| compound | symmetry | case | functional | remark | result |
|---|---|---|---|---|---|
| CsHgScTe3 | #63 | - | r2SCAN+rVV10 | - | energy above hull (E_hull) 4 meV atom⁻¹; E_coh per atom 3.26 eV atom⁻¹; density ρ 6.06 g/cm³; E_form (SOC) -1.060 eV atom⁻¹ |
| LiHfGe2 | #129 | - | DFT (r2SCAN) | - | modulus of rigidity 56 GPa; Young's modulus E 138 GPa |
| BiScO3 | Pnma | holes | HSE06 with spin–orbit coupling | - | absolute Seebeck coefficient S(T = 300 K) at doping level N = 1e+18 cm⁻³ 696 uV/K; absolute Seebeck coefficient S(T = 300 K) at doping level N = 1e+19 cm⁻³ 498 uV/K; absolute Seebeck coefficient S(T = 300 K) at doping level N = 1e+20 cm⁻³ 302 uV/K; absolute Seebeck coefficient S(T = 300 K) at doping level N = 1e+21 cm⁻³ 122 uV/K |
| Tl2BaPuBr8 | #10 | - | r2SCAN+rVV10 shifted to the HSE06 gap | - | calculated absorption threshold measured from the band-gap energy 0.03 eV; photon energy hν at the 10 per micron onset of direct absorption 1.50 eV; direct contribution to the absorption coefficient at 589 nm 6.4 per μm; ideal solar cell efficiency for a 0.5 μm thick absorber with direct absorption only 31.9 % |
| RbScCr2O8 | #12 | S_O (site 1 of 3), 1 of 24 replaced | DFT (r2SCAN) | - | lattice parameter along the a axis 9.350 angstrom; unit cell dimension b 5.593 angstrom; cell parameter along the c axis 8.043 angstrom; mean nearest-neighbor distance dNN of the dopant site 2.040 angstrom; volumetric strain based on volume per atom 2.540 % |
| MgZn2As2 | #164 | electron transport | r2SCAN with spin–orbit coupling | The undoped crystal's own electrons and holes change the coefficient by 10 μV/K or more up to 10¹⁸ per cm³ at 600 K and up to 10¹⁹ at 900 K, and the second set's often at heavier doping and lower temperature too. Those values hang on the gap, and on giving electrons and holes the same relaxation time. r2SCAN usually makes a gap too narrow. HSE06 gives these bands a gap of 0.58 eV | absolute Seebeck coefficient S(T = 300 K) at doping level N = 1e+18 cm⁻³ -445 uV/K; absolute Seebeck coefficient S(T = 300 K) at doping level N = 1e+19 cm⁻³ -251 uV/K; absolute Seebeck coefficient S(T = 300 K) at doping level N = 1e+20 cm⁻³ -92 uV/K; absolute Seebeck coefficient S(T = 300 K) at doping level N = 1e+21 cm⁻³ -31 uV/K |
| HfV2NiSi2 | #166 | - | RPA@r2SCAN | - | heat of formation -0.04 eV atom⁻¹ |
| Hf3Nb3Sn2 | #155 | - | DFT (r2SCAN) | - | interband imaginary permittivity ε″ at 0.5 eV 93; interband imaginary permittivity ε″ at 0.75 eV 46; interband imaginary permittivity ε″ at 1 eV 31; interband imaginary permittivity ε″ at 1.25 eV 23; interband imaginary permittivity ε″ at 1.5 eV 25; interband imaginary permittivity ε″ at 2 eV 22 |
| SrCrTi(PO4)3 | R3c | - | r2SCAN+U | - | occupation n_3d per Cr atom 4.0; centre of gravity of the occupied Cr 3d states with respect to the top of the valence band -2.08 eV; occupation n_3d per Ti atom 1.9; centre of gravity of the occupied Ti 3d states with respect to the top of the valence band -4.65 eV; occupation n_3p per P atom 1.0; centre of gravity of the occupied P 3p states with respect to the top of the valence band -5.71 eV |
| β-gallium oxide | #12 | C_O–F_O complex | PBE0 | C_O–F_O(+5) may not be converged | binding energy Eb (isolated defects minus complex) for C_O^{••••} + F_O^{•} -> (C_O–F_O)^{•••••} -1.19 eV |
| Sr2RhGe | #160 | - | r2SCAN+rVV10 | - | small-sphere absorption in water over the 400–700 nm range 41 μm²/μm³; small-sphere absorption in water over the 700–1350 nm range 6.6 μm²/μm³ |
| Ru2MnAl | #225 | (110) surface plane | DFT (r2SCAN) | - | work function φ 4.60 eV |
| VTe4 | #125 | - | r2SCAN+rVV10 | - | maximum sphere-projected spin moment 1.77 μB |
| NiSc6S4 | #63 | - | DFT (r2SCAN) | - | reflectivity at 450 nm 35 %; reflectivity at 550 nm 42 %; reflectivity at 633 nm 50 %; reflectivity at 650 nm 52 % |
| IrB3 | P-6m2 | (11-20) surface, 4.4 Å film | hybrid DFT (HSE06) | - | density of states within about 0.2 eV of the Fermi energy 0.250 states/eV per atom |
| DyScS3 | #62 | - | DFT (r2SCAN) | - | aa component of the lattice thermal conductivity tensor at 300 K (BTE with r2SCAN force constants) 2.26 W/(m·K); κ_lat,b (300 K, BTE, r2SCAN) 2.19 W/(m·K); κL along c at 300 K (r2SCAN-BTE) 1.97 W/(m·K); phonon mean free path at 50% cumulative lattice thermal conductivity at 300 K (BTE, r2SCAN) 13.2 nm; average lattice thermal conductivity κL at 300 K without isotope scattering (Boltzmann transport equation, r2SCAN) 2.16 W/(m·K); r2SCAN four-phonon scattering fraction for heat-carrying modes at 300 K 14.41 % |
| wurtzite gallium nitride | - | Ge_Ga–O_N complex | hybrid DFT (HSE06) | - | binding energy Eb (isolated defects minus complex) for EF at the VBM -0.85 eV; binding energy Eb (isolated defects minus complex) for EF at midgap -0.85 eV; binding energy Eb (isolated defects minus complex) for EF at the CBM 0.32 eV; binding energy Eb (isolated defects minus complex) for neutral defects 0.32 eV |
| Zr6Fe2Ir | #71 | - | DFT (r2SCAN) | - | electronic DOS at the Fermi energy 0.82 per eV per atom |
| BiNiIO6 | #163 | 600 K | DFT (r2SCAN) | - | median free path of the heat carriers 9.9 nm; median vg (heat carriers) 2.2 km s⁻¹; median relaxation time τ of the heat carriers 4.4 ps |
| Li4Ce3YSe8 | #166 | - | DFT (r2SCAN) | - | density of states effective mass for electrons 0.50 m_0; electron effective density of states (Nc) at 300 K 9e+18 cm^-3; energy difference from the first conduction band to the next with the same spin 0.04 eV; separation between the spin-up and spin-down conduction band minima 0.15 eV; density-of-states mass md* for holes 24 m_0; valence band effective density of states Nv at 300 K 2.9e+21 cm^-3 |
| K4Np3VTe8 | #166 | - | r2SCAN+rVV10 | - | occupied V 3d band center relative to the Fermi level -0.64 eV; occupation n_5s per Te atom 1.7; occupied Te 5s band center relative to the Fermi level -10.48 eV; occupation n_5p per Te atom 4.7; occupied Te 5p band center relative to the Fermi level -2.11 eV |
| CsAgPuBr5 | #15 | - | r2SCAN+rVV10 shifted to the HSE06 gap | - | photon energy hν at the 1 per micron onset of direct absorption 3.44 eV; calculated absorption threshold measured from the band-gap energy 0.26 eV; photon energy hν at the 10 per micron onset of direct absorption 5.58 eV; direct contribution to the absorption coefficient at 589 nm 0.00 per μm; ideal solar cell efficiency for a 0.5 μm thick absorber with direct absorption only 1.3 % |
| CaZnSi2N4 | #82 | - | MS1 | - | mean atomic volume 11.4 Å³/atom |
| HfFeSn | #189 | - | DFT (r2SCAN) | - | mean Bader charge on hafnium atoms 1.38 e; mean Bader charge on iron atoms -0.85 e; mean Bader charge on tin atoms -0.53 e |
| Mg15Si | P-6m2 | - | DFT (r2SCAN) | - | average self-force constant of Mg 53 N/m; average self-force constant of Si 25 N/m |
| Zn4Ga2Al | #166 | - | DFT (r2SCAN) | - | CIELAB lightness L* 95; a* (CIELAB colour) 0.00; b* coordinate in CIELAB colour space -1; chroma in the CIE L*a*b* colour space 1 |
| BaAlSbS4 | #11 | - | r2SCAN+rVV10 shifted to the HSE06 gap | - | refractive index n (λ → ∞) 2.36; electronic part of the relative permittivity (εel) 5.58; index of refraction n for 589 nm light 2.51; long-wavelength Δn 0.049; birefringence at 589 nm 0.063; Abbe value 12 |
| ZrPt6Zn5 | #65 | (010) surface plane, slab thickness = 12.0 Å | HISS | doubtful: it includes the strain energy of another functional's geometry | surface energy 1.84 J m-2 |
| Sc2Cr4Ge5 | #72 | - | DFT-PBE | - | magnetization M 0.23 μB/atom |
| KNa5H6 | #12 | - | DFT (r2SCAN) | - | energy separation ΔE to the next valence band 0.00 eV |
| Sr2AcAlO5 | #140 | - | hybrid DFT (HSE06) | - | calculated energy band gap 5.73 eV |
| Mg2FeCo3 | R-3m | - | DFT (r2SCAN) | - | Re εr at 633 nm wavelength -12; dielectric loss factor ε″ at 633 nm wavelength 19 |